tetragonal CsRbH2Cl4 (#97) by DFT (r2SCAN) → cell volume V 455.5 Å³, number of formula units Z 2
Cs2TeSe2 (Cmc21) by MACE-MPA-0 (machine-learned potential) → cell volume V (Z = 4) 846.0 Å³, volume per atom 42.30 Å³
PrGeSi (I41md) by DFT (r2SCAN) → cell volume V 268.0 Å³, number of atoms in the cell 12, volume per atom 22.33 Å³
monoclinic ScHf3Zr (#8) by DFT-PBEsol → cell volume V 218.4 Å³, number of atoms in the cell 10, volume per atom 21.84 Å³